Calculated properties

- SbN₂F₇ in Cm, No. 8: r2SCAN+D4 unit cell volume (20 atoms) 275.8 Å³
- palladium ruthenium silicide (PdRuSi₂) in P2₁/m, No. 11: PET-OMat-S (machine-learned potential) unit cell volume (Z = 2) 114.2 Å³
- HfSi₂O₆ in C222, No. 21: DFT-PBEsol cell volume V (18 atoms) 305.1 Å³, volume per atom 16.95 Å³
- ordered ZnSnAs₁.₅P₀.₅ in C2, No. 5: LC-ωPBE unit cell volume (16 atoms) 374.0 Å³
- baddeleyite-type NbON in P21/c: r2SCANh conventional cell volume 127.4 Å³, number of atoms in the cell 12
- Sr3Cu2Sc2O5S2 in I4/mmm: revTPSS volume of the conventional unit cell (Z = 2) 427.0 Å³, volume per atom 15.25 Å³
- Er2SI2 in R-3m: rev-vdW-DF2 cell volume V (hexagonal axes, Z = 3) 428.0 Å³
- Rb3NpF6 in C2: DFT-r2SCAN unit cell volume 443.0 Å³, number of atoms in the cell 20
- sodium iron oxide (Na₅Fe₃O₈) in P4₃2₁2, No. 96: r2SCAN+U unit cell volume 693.1 Å³, number of atoms in the cell 64
- Ta3Ge2 in P4/mbm: DFT-r2SCAN volume of the conventional unit cell (10 atoms) 164.7 Å³, volume per atom 16.47 Å³
- yttrium cobalt hydride (YCo₃H₂) in R-3m, No. 166: DFT-r2SCAN volume of the conventional unit cell (hexagonal axes, 54 atoms) 580.5 Å³
- lutetium copper silicide (LuCu₂Si₂) in I4/mmm, No. 139: DFT-r2SCAN volume of the unit cell (Z = 2) 150.3 Å³
- PtAg3 in I4/mmm: PET-OMat-S (machine-learned potential) volume of the unit cell 136.5 Å³, number of formula units Z 2, volume per atom 17.07 Å³
- In₆AlN₅Sb₂ in R3m, No. 160: DFT-PBEsol conventional cell volume (hexagonal axes, 42 atoms) 786.3 Å³, volume per atom 18.72 Å³
- HfMo3Ga2C2 in P3m1: DFT (LDA) volume of the unit cell (Z = 1) 107.2 Å³
- β-gallium(III) nitride: RPBE unit-cell volume (Z = 4) 96.27 Å³
- BiSb2Te4 in R-3m: vdW-DF3-opt2 unit cell volume (hexagonal axes, 21 atoms) 687.5 Å³
- cobalt nickel silicide (Co₂NiSi₆) in P-3m1, No. 164: MACE-MPA-0 (machine-learned potential) unit cell volume (Z = 1) 117.7 Å³
- SiGe in P-6m2, No. 187: optB88-vdW volume of the unit cell 88.67 Å³, number of formula units Z 2
- magnesium selenate in Cmcm, No. 63: PBEsol+U unit cell volume (24 atoms) 295.6 Å³, volume per atom 12.32 Å³
- Co2Ni5Pt in Pbam: DFT-r2SCAN unit cell volume 181.1 Å³, number of atoms in the cell 16, volume per atom 11.32 Å³
- Bi₃SiS₆ in P-1, No. 2: r2SCAN+rVV10 unit cell volume (20 atoms) 502.6 Å³
- ordered Al₁.₅Ga₂.₅C₃ in Pm, No. 6: PET-MAD-S 1.6 (machine-learned potential) conventional cell volume (14 atoms) 168.1 Å³
- Sc3TaH8 in I4/mmm: DFT-r2SCAN unit cell volume (Z = 2) 204.0 Å³
- GeTiSn₂O₈ in R3m, No. 160: DFT-PBEsol unit cell volume (hexagonal axes, Z = 3) 920.6 Å³
- TiZnMg2 in P4/mmm: TM volume of the unit cell 69.82 Å³, number of formula units Z 1, volume per atom 17.46 Å³
- Ba₈AuBi₅ intermetallic in I-4, No. 82: r2SCAN+rVV10 volume of the unit cell (28 atoms) 1170 Å³, volume per atom 41.77 Å³
- copper scandium selenide (CuScSe₂) in P4/mmm, No. 123: DFT-PBEsol volume of the unit cell 74.76 Å³, number of atoms in the cell 4
- SrPbZr2Se6 in Pmn21: DFT-PBEsol unit-cell volume (Z = 2) 499.6 Å³, volume per atom 24.98 Å³
- CsSnI₂Cl in Cm, No. 8: r2SCAN+rVV10 unit cell volume (Z = 2) 424.6 Å³, volume per atom 42.46 Å³
- CdZnSiO4 in P2/m: SevenNet-0+D3(BJ) (machine-learned potential) cell volume 141.2 Å³, number of atoms in the cell 14
- Ni₅GeSi in P4/mmm, No. 123: TM conventional cell volume (7 atoms) 79.76 Å³